Simulation summary

## Na3Dy2(BO3)3 in Amm2, No. 38
HSE06 results
remark: 4f levels left out
theoretical band gap: 5.64 eV

## TiAs in P63/mmc, No. 194, at 5 GPa
HSE06 results
theoretical band gap: 0.00 eV

## BaLaCd2Zn2 in P-3m1, No. 164, on the lattice of BaLaAu2Zn2
PBEsol results
theoretical band gap: 0.00 eV

## ScAlN2 in I41/amd, No. 141, at 8 GPa
RS-DDH results
theoretical band gap: 1.89 eV

## BaMnAs in P4/nmm, No. 129, on the lattice of BaMnP
HSEsol results
theoretical band gap: 0.00 eV

## RuSi1−xGex (x = 0.891) in P213, No. 198, random alloy
HSE06 results
theoretical band gap: 0.62 eV

## BaIn2 in P6/mmm, No. 191
HSE06 results
theoretical band gap: 0.00 eV

## Ti2ZrMoS8 in P2/m, -1.5% uniaxial strain along [100]
HSE12 results
theoretical band gap: 0.00 eV